Formula; Space group; System; Functional; Computed band gap by G0W0 [eV]
Y3ScO6; Ia-3; -; G₀W₀@r2SCAN; 5.95
defect chalcopyrite ZnAl2Te4; -; atoms: as cut, against: ZnTe; G₀W₀@r2SCAN; 2.96
Bi3AsTe6; #160; -; G₀W₀@r2SCAN; 0.51